Calculated properties

DFT (r2SCAN) run on Bi2O12PdSe4 (#14) finished: frequency of the highest polar LO mode = 834 cm⁻¹
r2SCAN+U and HSE06 run on BaCoCuO5Y (#99) finished: frequency of the highest polar LO mode = 666 cm⁻¹
r2SCAN and r2SCAN+rVV10 run on OSnSrTe (#62) finished: frequency of the highest polar LO mode = 568 cm⁻¹
r2SCAN+U and HSE06 run on Ni3O16Te2Ti3 (#8) finished: frequency of the highest polar LO mode = 788 cm⁻¹
DFT (r2SCAN) run on y-O7Si2Y2 finished: frequency of the highest polar LO mode = 1114 cm⁻¹
r2SCAN+U and PBEsol+U run on Sr4Fe4O11 (Cmmm) finished: frequency of the highest polar LO mode = 701 cm⁻¹
r2SCAN+U and HSE06 run on CaLaMnNbO6 (Pc) finished: frequency of the highest polar LO mode = 727 cm⁻¹
DFT (r2SCAN) run on Ag3Cu3P2S8 (P1) finished: frequency of the highest polar LO mode = 527 cm⁻¹
DFT (r2SCAN) run on C-type O3Pm2 finished: frequency of the highest polar LO mode = 575 cm⁻¹
r2SCAN and r2SCAN+rVV10 run on C2N2S2Sn (#2) finished: frequency of the highest polar LO mode = 2182 cm⁻¹
DFT (r2SCAN) run on PtS (P42/m) finished: frequency of the highest polar LO mode = 401 cm⁻¹
DFT (r2SCAN) run on Ag2HgGeS4 (Pc) finished: frequency of the highest polar LO mode = 392 cm⁻¹
r2SCAN and PBEsol+U run on GaMo4Te4Se4 (F-43m) finished: frequency of the highest polar LO mode = 323 cm⁻¹
r2SCAN and r2SCAN+rVV10 run on Ag3Te3Y (#148) finished: frequency of the highest polar LO mode = 173 cm⁻¹
r2SCAN and r2SCAN+rVV10 run on O'-form O5P2 finished: frequency of the highest polar LO mode = 1415 cm⁻¹
r2SCAN+U and HSE06 run on α-BaO14P4V2 finished: frequency of the highest polar LO mode = 1242 cm⁻¹
DFT (r2SCAN) run on Be2SeTe (#122) finished: frequency of the highest polar LO mode = 531 cm⁻¹
r2SCAN and HSE06 run on Ca2N2Ni (#139) finished: frequency of the highest polar LO mode = 859 cm⁻¹
r2SCAN+U and HSE06 run on CrF8In2 (#12) finished: frequency of the highest polar LO mode = 675 cm⁻¹
r2SCAN+U and HSE06 run on CaO5V2 (#63) finished: frequency of the highest polar LO mode = 1077 cm⁻¹
r2SCAN+U and HSE06 run on FeVMoO7 (P-1) finished: frequency of the highest polar LO mode = 1043 cm⁻¹
DFT (r2SCAN) run on fluorite-type N2U finished: frequency of the highest polar LO mode = 588 cm⁻¹
r2SCAN+U and HSE06 run on AlFeO8W2 (#2) finished: frequency of the highest polar LO mode = 846 cm⁻¹